According to SevenNet-0 (machine-learned potential), Al2CuPtRu2 [P4/mmm] has a unit-cell volume of 82.93 Å³ and a number of formula units Z of 1.